r2SCAN meta-GGA predicts that Ga₂PdRhSc₄ [R3̄m, No. 166] has a formation energy relative to the convex hull of 38 meV per atom, an E_coh of 4.72 eV atom⁻¹, a density of states at the Fermi level of 0.54 per eV per atom, a bare electronic specific heat coefficient γ of 10.24 mJ/(mol K²) and a crystal density of 6.08 g/cm³.
r2SCAN meta-GGA gives Pt [Fm-3m] a formation energy relative to the convex hull of 0.0 meV per atom, an E_coh of 5.68 eV atom⁻¹, a bare electronic specific heat coefficient γ of 4.52 mJ/(mol K²), a crystal density of 21.19 g/cm³ and a Fermi-level DOS including spin-orbit effects of 1.70 per eV per atom. Measurements on it find a cohesive energy of 565.3 kJ/mol (enthalpy of atomisation), a Sommerfeld coefficient of 6.54 mJ/(mol K²) and a density of 21.5 g/cm³ (cubic, 298 K).
r2SCAN meta-GGA gives Al₃CrMg₂S₈ [R3̄m, No. 166] a heat capacity at constant volume (50 K) of 35 J/(mol K), a heat capacity at constant volume (100 K) of 132 J/(mol K), a heat capacity at constant volume (200 K) of 256 J/(mol K), a heat capacity at constant volume (298 K) of 301 J/(mol K), a heat capacity at constant volume (600 K) of 336 J/(mol K) and a heat capacity at constant volume (1000 K) of 344 J/(mol K).
r2SCAN, harmonic, at constant volume predicts that Hf2SiC [P63/mmc] has a lattice specific heat at 298 K in the harmonic approximation (r2SCAN) of 83.2 J/(mol K).
r2SCAN meta-GGA predicts that C₂SSnZr₄ [P6̄m2, No. 187] has a formation energy relative to the convex hull of 0.0 meV per atom, an E_coh of 6.74 eV atom⁻¹, a density of states at the Fermi level of 0.38 per eV per atom, a bare electronic specific heat coefficient γ of 7.04 mJ/(mol K²), a crystal density of 6.67 g/cm³ and a formation enthalpy with spin-orbit coupling of -1.217 eV atom⁻¹.
r2SCAN meta-GGA gives IrPt₂Rh₃ [P4/mmm, No. 123] a formation energy relative to the convex hull of 7 meV per atom, an E_coh of 5.84 eV atom⁻¹, a density of states at the Fermi level of 1.15 per eV per atom, a bare electronic specific heat coefficient γ of 16.26 mJ/(mol K²), a crystal density of 17.18 g/cm³ and a formation enthalpy with spin-orbit coupling of -0.043 eV atom⁻¹.
r2SCAN meta-GGA gives CrNi₁₄W [P4/mmm, No. 123] a formation energy relative to the convex hull of 36 meV per atom, an E_coh of 4.77 eV atom⁻¹, a density of states at the Fermi level of 1.15 per eV per atom, a bare electronic specific heat coefficient γ of 43.2 mJ/(mol K²), a crystal density of 10.05 g/cm³ and a formation enthalpy with spin-orbit coupling of 0.018 eV atom⁻¹.
r2SCAN meta-GGA predicts that AlCo₂Cr [P4/mmm, No. 123] has a formation energy relative to the convex hull of 96 meV per atom, an E_coh of 4.31 eV atom⁻¹, a density of states at the Fermi level of 0.59 per eV per atom, a bare electronic specific heat coefficient γ of 5.52 mJ/(mol K²) and a crystal density of 7.16 g/cm³.